Sn₄Pd₃NiCa₂ in P4̄m2, no. 115 was studied in DFT-r2SCAN, where its worst-axis ρ_0λ equals 37.0 ×10⁻¹⁶ Ω m².
Within r2SCAN+D3(BJ), C₄H₁₀F₄GeS₂ in P2₁/c, no. 14 (at a pressure of 4.5 GPa) (remark: without LO-TO splitting) is found to have an ω_max(Γ) of 3221 cm-1.
Within r2SCAN+rVV10 with HSE06 band edges, S vacancy in Ba6Te3SeS2 in C2/m (in the growth that favours it most) (remark: further charges may be stable) is found to have a defect formation energy E^f for a mid-gap Fermi level of -0.81 eV.
Within DFT-r2SCAN, TaCoSi in Pnma (remark: metallic, and in good metals electrons carry most of the heat) is found to have a Pugh's ratio B/G of 1.68, a longitudinal wave speed c_L of 6.31 km/s, a shear sound velocity of 3.63 km/s, a mean sound velocity v_m of 4.04 km/s, a T_Debye of 511 K and a κ_L,min of 1.4 W/(m K).